In₂TeO₆ in Pnnm, orthorhombic, at 300 K by r²SCAN => phonon thermal conductivity in the a direction inside one 100 nm grain 4.0 W/m·K, b-axis κph within one 100 nm crystallite 8.9 W/m·K, single-grain lattice thermal conductivity κl (c axis, 100 nm grain) 6.3 W/m·K
Sr6CdHf(BO3)6 in R-3, at 300 K by r²SCAN => phonon thermal conductivity in the a direction inside one 100 nm grain 1.2 W/m·K, b-axis κph within one 100 nm crystallite 1.2 W/m·K, single-grain lattice thermal conductivity κl (c axis, 100 nm grain) 1.5 W/m·K